First-principles data

RuTeS (P2_13, no. 198) by r2SCAN+rVV10, harmonic -> lowest Γ-point optical phonon frequency (r2SCAN, negative if imaginary) 123 cm⁻¹, r2SCAN maximum zone-center phonon frequency without the nonanalytic correction 354 cm⁻¹, lowest cell-doubling phonon frequency (r2SCAN, negative if imaginary) 83 cm⁻¹, phonon ω_min (r2SCAN, negative if imaginary, else 0) 0 cm⁻¹, maximum phonon energy ħω_max (r²SCAN) 360 cm⁻¹, r²SCAN mean phonon frequency 227 cm⁻¹
Er2SmCs3Se6 (C2/m, no. 12) by r2SCAN+rVV10 -> cell volume per atom 31.9 Å³/atom
Janus SnSeS (P3m1) by HSE06+SOC -> relaxation-time-normalized electrical conductivity of the undoped crystal at 900 K 0.0018 ×10¹⁸ per Ω m s
fcc copper(110)/cubic indium arsenide (110) Schottky contact by r2SCAN+rVV10 with HSE06 band edges (remark: this method failed a lab check: a barrier's change between two metals on one substrate) -> barrier height ΦBn -0.48 eV, barrier height ΦBp 0.77 eV [measured: Cu on InAs: Schottky barrier for holes = 0.38 eV ((110) face, 80 K, p-type, atomically clean or etched surface)]
Al11RhBa (C2/m, no. 12) by DFT (r2SCAN) -> E_f -0.26 eV atom⁻¹
Sr4LaIn5 (P4/mmm) by DFT (r2SCAN) -> zz component of the La electric-field-gradient tensor in its principal axis system 4.74 ×10²¹ V/m², ηQ(La) 0.00, La quadrupolar coupling constant CQ (absolute value) 23.6 MHz, highest nuclear quadrupole resonance frequency of lanthanum 5.06 MHz
WBaAs3 (C2/m, no. 12), P = 1.5 GPa by DFT-PBEsol -> density of states N(E) averaged over approximately EF ± 0.2 eV 0.400 states/eV per atom
Al4CoFe3 (I4/mmm, no. 139), double counting: fixed, bands: pbesol, kelvin: 600 by PBEsol+DMFT at 600 K with a fixed double counting, paramagnetic -> energy gap from paramagnetic DMFT 0.0 eV, mass renormalisation factor within DMFT 1.87, coefficient of the T-linear electronic heat capacity per formula unit in DMFT 46.5 mJ/(mol K²), largest persistent on-site moment along one axis in the paramagnetic DMFT solution 0.75 Bohr magnetons, maximum instantaneous local moment along a single axis (DMFT) 1.80 Bohr magnetons
MgHg2Se3 (Imm2), Al on Mg's site, in the growth that favours it most by r2SCAN+rVV10 with HSE06 band edges -> midgap formation energy -0.49 eV
Al2CaSiN4 (Pmn2_1, no. 31), absolute temperature 600 K by DFT (r2SCAN) -> κL along a 16 W/mK, b-axis lattice thermal conductivity 10 W/mK, LTC along the c-axis 16 W/mK
InPt2Hf2 (P4/mbm, no. 127) by DFT (r2SCAN) -> In quadrupolar coupling constant CQ (absolute value) 139 MHz, highest nuclear quadrupole resonance frequency of indium 23.2 MHz
BaAg3Al5 (Cmcm), (001) surface by DFT (r2SCAN) -> electron work function 2.80 eV
CrTeI (Pmmn, no. 59) by r2SCAN+rVV10 -> average Bader charge of Cr 1.08 e, average Bader charge of Te -0.60 e, average Bader charge of I -0.47 e
antimony(V) fluoride (SbF5) (C2/c, no. 15) by hybrid DFT (HSE06) -> ε_inf 2.13, refractive index 1.46, birefringence 0.035, reflectivity below the band gap 0.035, electronic part of the polarisability (αel) 5.24 Å³ per formula unit
VAgOF4 (P2_1/c, no. 14) by GW (G₀W₀@r2SCAN) -> calculated VBM–CBM gap 3.65 eV
ZnPt3Y2Si4 (P-4m2, no. 115) by DFT (r2SCAN) -> density of states at the Fermi energy 0.27 per eV per atom